Computed values

With SevenNet-l3i5 (machine-learned potential), we obtain for Cu₂InLaCa₂Se₆ (Pm) a unit cell volume (12 atoms) of 300.7 Å³. With PBEsol, we obtain for platinum (Fm3̄m) a unit cell volume (4 atoms) of 60.19 Å³. With r2SCAN, we obtain for HfScF₇ (P4₂nm) a volume of the conventional unit cell of 247.5 Å³, a number of formula units Z of 2 and a volume per atom of 13.75 Å³. With PBEsol, we obtain for HfTa2Si6 (C222) a unit-cell volume of 265.0 Å³ and a number of atoms in the cell of 18. With r2SCAN, we obtain for KLi3PbO4 (P-1) a conventional cell volume of 221.3 Å³ and a number of atoms in the cell of 18. With PBEsol, we obtain for SnS (Pnma) a unit-cell volume of 187.3 Å³ and a number of atoms in the cell of 8. With RPBE, we obtain for NbW7C8 (Fm-3m) a conventional cell volume of 685.3 Å³, a number of atoms in the cell of 64 and a volume per atom of 10.71 Å³. With PBEsol, we obtain for DyPo (R-3m) a unit-cell volume (hexagonal axes, Z = 3) of 192.0 Å³. With r2SCAN, we obtain for CsB₄O₆ (P3̄) a conventional cell volume of 301.8 Å³, a number of formula units Z of 2 and a volume per atom of 13.72 Å³. Calculations on alpha-lithium gallium oxide with PBE yield a unit cell volume (hexagonal axes, Z = 3) of 109.8 Å³ and a volume per atom of 9.149 Å³. Calculations on Sn₂ScGe (Cmcm) with PBEsol yield a unit cell volume (Z = 4) of 356.7 Å³. With PET-OMat-S (machine-learned potential), we obtain for SnPb₂STe₂ (P3m1) a unit cell volume (6 atoms) of 190.5 Å³. Calculations on Al₂Ba₃Ge₂ (Immm) with r2SCAN yield a conventional cell volume (Z = 2) of 449.7 Å³. Calculations on Au₂AgNa₃C₆ (C2/m) with PET-OMat-S (machine-learned potential) yield a unit-cell volume (Z = 2) of 455.0 Å³. With LDA, we obtain for ZnIrCa (Imma) a volume of the unit cell (12 atoms) of 204.3 Å³. With r2SCAN+U, we obtain for NiMo2O6 (Pbcn) a cell volume (36 atoms) of 392.0 Å³ and a volume per atom of 10.89 Å³. Calculations on LaCa₃Ge₂ (Pmc2₁) with PET-MAD-S 1.6 (machine-learned potential) yield a unit-cell volume of 339.2 Å³, a number of formula units Z of 2 and a volume per atom of 28.27 Å³. Calculations on MgSiO3 (Pmma) with r2SCAN yield a cell volume V of 110.7 Å³ and a number of atoms in the cell of 10. Calculations on TiAgSc₂N₄ (P6̄m2) with PBE yield a volume of the unit cell of 105.6 Å³ and a number of atoms in the cell of 8. Calculations on sodium cyanamide (C2/m) with LDA yield a volume of the unit cell of 120.6 Å³ and a number of formula units Z of 2. With r2SCAN, we obtain for B₄AsP₃ (P4̄3m) a cell volume V (8 atoms) of 97.00 Å³ and a volume per atom of 12.12 Å³. With PET-OMAD-S (machine-learned potential), we obtain for LaGeSi (F222) a unit cell volume (24 atoms) of 529.1 Å³ and a volume per atom of 22.05 Å³. With PET-OMat-S (machine-learned potential), we obtain for WAs2 (C2/m) a unit cell volume of 208.3 Å³ and a number of atoms in the cell of 12. With PET-OMAD-S+D3(BJ) (machine-learned potential), we obtain for hafnium tungstate (P3̄m1) a cell volume V (Z = 1) of 172.5 Å³. Calculations on Cu₂MgBa (R3̄m) with HSE06 yield a volume of the unit cell (hexagonal axes) of 307.0 Å³ and a number of atoms in the cell of 12. With PET-OMat-S (machine-learned potential), we obtain for NiPtCoCu (Pmmm) a unit cell volume of 49.68 Å³, a number of atoms in the cell of 4 and a volume per atom of 12.42 Å³. With revPBE, we obtain for FeB-type NiY a volume of the unit cell of 166.2 Å³, a number of formula units Z of 4 and a volume per atom of 20.78 Å³. Calculations on Sn₂CoAuPd (P3m1) with r2SCAN yield a unit cell volume (5 atoms) of 90.29 Å³. Calculations on Al₅Co₂Ru₃ (P2/m) with PBEsol yield a cell volume V of 124.9 Å³ and a number of atoms in the cell of 10. With SevenNet-0 (machine-learned potential), we obtain for Ca₂GeSe₄ (Ama2) a cell volume of 759.7 Å³, a number of formula units Z of 4 and a volume per atom of 27.13 Å³. With HSE06, we obtain for Sc₃Na₂RbTe₆ (Cm) a unit cell volume (24 atoms) of 750.9 Å³ and a volume per atom of 31.29 Å³. With PET-OMAD-S+D3(BJ) (machine-learned potential), we obtain for As₄Se₂S₃ (C2/c) a cell volume V of 804.9 Å³ and a number of atoms in the cell of 36.